Simulation summary

Formula & Space group & Case & Functional & Remark & Result \\
\hline
CuZn(110)/Zr-ended CaZrO3(010) & - & - & r²SCAN+rVV10 with HSE06 band edges & - & n-SBH 2.23 eV \\
Mg2Se4Si & I-42m & - & r²SCAN & signs depend on the cell's orientation & SHG coefficient d14 8.10 pm/V \\
YRuRhGa2 & I-4m2 & - & r²SCAN & - & G 35.4 GPa; Young's modulus (Y) 97.1 GPa; transverse contraction ratio 0.37; mass per unit volume 8.08 g/cm³; bulk modulus 128 GPa; universal anisotropy factor A_U 1.7 \\
Li10Fe6V(PO4)8 & P1 & - & r²SCAN+U & the magnetic order is undecided & largest site-resolved magnetic moment 3.48 μ_B; μ_0M 0.06 T; FM stabilisation energy against the most favourable competing order -10 meV per magnetic atom \\
CuGe2Pr(001) surface & Cmcm & CuGe2Pr-terminated, with CuGe2Pr beneath & r²SCAN & - & surface formation energy 0.9 J m-2 \\
amorphous Ge16As9P7Se68 (at.%) & - & - & r²SCAN+rVV10 & a learned potential made the glass & dens. 4.12 g/cm³ \\
AuCa2P & R3m & - & HSE & - & average volume per atom 28 Å^3/atom \\
MoSi4Ta2Ti & Pmm2 & +1% strain along [010], no Poisson relaxation & LDA & - & theoretical energy band gap 0.0 eV \\
Al4Co & R-3m & - & HSE & doubtful: the run may have ended in a false, metastable or unconverged electronic or spin state; without LO-TO splitting & highest optical phonon frequency at Γ 353 cm⁻¹ \\
CoO3V & P-1 & - & r²SCAN+U & - & largest site-resolved magnetic moment 2.53 μ_B; μ_0M 0.00 T; FM stabilisation energy against the most favourable competing order -24 meV per magnetic atom \\
K5AsS4Br2 & Amm2 & - & r²SCAN+rVV10 & - & ΔE_f -1.3 eV per atom \\
IrMnVZn & F-43m & - & r²SCAN & - & bare Drude plasma energy 5.19 eV; first (lowest) plasmon energy 15.45 eV; solar absorptance at zero transmittance 43 %; daylight transmission at 10 nm thickness 22 %; average interband dielectric loss factor ε″ over the 800–2500 nm band 29 \\
CoGd2Ge2 & C2/m & - & r²SCAN & - & C44 68.7 GPa; C55 53.8 GPa; C66 68.3 GPa; C15 -10.4 GPa; C25 2.6 GPa; C35 3.0 GPa \\
RbNpSeS & R3m & - & r²SCAN+rVV10 & - & energy above hull (E_hull) 21 meV/atom; crystal binding energy relative to isolated atoms 4.72 eV per atom; mass per unit volume 5.92 g/cm³; ΔH_f (incl. SOC) -1.786 eV per atom \\
ordered Mg0.2Hg0.4Zn0.4Te & I-4m2 & - & PBEsol+D3 & doubtful: it includes the strain energy of another functional's geometry & ΔE_f -0.2 eV per atom \\
ordered Rb0.5K0.5HgBr3 & R3 & - & r²SCAN+rVV10 & - & energy above hull (E_hull) 47 meV/atom; crystal binding energy relative to isolated atoms 2.31 eV per atom; mass per unit volume 5.14 g/cm³; ΔH_f (incl. SOC) -1.094 eV per atom \\
crystalline Ir3Ag–a-ZrO2 interface, interfacial oxygen 7 nm⁻² & - & - & r²SCAN & a learned potential made the glass & Φ_m of the separated electrode 6.077 eV; unrelaxed W_sep 1.957 J m-2 \\
AuIn2Nb & P4/mmm & - & r²SCAN & - & size of the In NMR quadrupolar coupling C_Q 291 MHz; highest In NQR frequency 48.4 MHz \\
HfN3P & C2/c & 600 K & r²SCAN & - & frequency below which phonons contribute 50% of κ_L in 100 nm grains 115 cm⁻¹; frequency below which phonons contribute 90% of κ_L in 100 nm grains 588 cm⁻¹ \\
GeNbY & I4/mmm & - & r²SCAN & - & average volume per atom 21 Å^3/atom \\
As3Be4K & P4/mmm & - & CHGNet 0.3.0 (machine-learned potential) & - & average volume per atom 17 Å^3/atom \\
CrInMgO4 & P4122 & - & r²SCAN+U & - & distance between the nearest magnesium and oxygen atoms 1.99 Å; distance between the nearest chromium and oxygen atoms 2.00 Å; distance between the nearest indium and oxygen atoms 2.16 Å \\
Bi4SbY5 & I4/m & - & r²SCAN+rVV10 & - & G 37.6 GPa; Young's modulus (Y) 93.7 GPa; transverse contraction ratio 0.25; mass per unit volume 7.55 g/cm³; bulk modulus 61.4 GPa; universal anisotropy factor A_U 1.1 \\
film of Pna21 ZnGeN2(010) on Pca21 HfO2(210) & - & - & r²SCAN+rVV10 with HSE06 band edges & - & valence band offset ΔE_v (positive if lower in the substrate) 1.44 eV; conduction band offset ΔE_c (positive if lower in the substrate) -1.34 eV \\